First-principles data

Task: estimate the PBE result for La2CdO2Se2 (#137).
Answer: volume of the conventional unit cell (14 atoms) 316.4 Å³

Q: What does PET-OMat-S (machine-learned potential) give for Al7P2NSb4 (#160)?
A: The cell volume V (hexagonal axes) is 1022 Å³ and the number of formula units Z is 3.

Task: estimate the PET-OMat-S (machine-learned potential) result for Pd2Ag7Cu3Sn4 (Pm).
Answer: cell volume 283.8 Å³ and number of atoms in the cell 16

Q: What does r²SCAN give for ZrFe4Al8 (#139)?
A: The unit cell volume is 366.6 Å³, the number of atoms in the cell is 26 and the volume per atom is 14.10 Å³.